1. Sc3Tl in Pm-3m, (111) surface: r2SCAN (remark: on (111), with the saddle 0.32 eV below the gas) barrier to splitting gaseous NH3 in r2SCAN 0.00 eV
2. ZrMoMn in Imma, (103) surface: r2SCAN (remark: on (103), with the saddle 0.21 eV below the gas) barrier to splitting gaseous NH3 in r2SCAN 0.00 eV